Calculated properties

Cr3Si-type V3Pt / LDA / unit cell volume: 104.7 Å³ / number of formula units Z: 2 / volume per atom: 13.09 Å³
CsMnBr3 (space group P63/mmc) / r2SCAN (remark: not the ground state) / unit cell volume: 333.6 Å³ / number of formula units Z: 2
YCrTeO6 (space group P-31c) / r2SCAN / unit cell volume: 220.7 Å³ / number of atoms in the cell: 18
monoclinic NiP2 / r2SCAN / unit cell volume (12 atoms): 175.6 Å³
tetragonal CuAl3P2Se2 (space group #115) / r2SCAN / unit cell volume: 168.5 Å³ / number of formula units Z: 1
monoclinic Li2NiRhO4 (space group #10) / r²SCAN+U / unit cell volume: 72.16 Å³ / number of atoms in the cell: 8 / volume per atom: 9.020 Å³
trigonal VNbC (space group #156) / WC / unit cell volume (Z = 1): 37.03 Å³
L11 PtCu (space group R-3m) / BLYP / unit cell volume (hexagonal axes, Z = 3): 89.57 Å³ / volume per atom: 14.93 Å³
RbTl2TaO4 (space group Cm) / N12 / unit cell volume (Z = 2): 363.8 Å³
GaTaTe (space group P4/nmm) / r2SCAN / unit cell volume: 130.9 Å³ / number of atoms in the cell: 6 / volume per atom: 21.82 Å³
tetragonal NiCu2Al3 (space group #123) / r2SCAN / unit cell volume: 74.82 Å³ / number of atoms in the cell: 6
cubic Na4HI3 (space group #221) / PBE / unit cell volume (Z = 1): 256.0 Å³
trigonal ScLuO3 (space group #156) / PBEsol / unit cell volume (Z = 1): 58.55 Å³
Ag4TiS4 (space group I-42m) / r²SCAN+rVV10 / unit cell volume (18 atoms): 365.4 Å³ / volume per atom: 20.30 Å³
tetragonal ZrV2N (space group #129) / PBEsol / unit cell volume: 102.0 Å³ / number of formula units Z: 2 / volume per atom: 12.75 Å³
GaAlO3 (space group I4/mcm) / PBE / unit cell volume (20 atoms): 195.1 Å³ / volume per atom: 9.755 Å³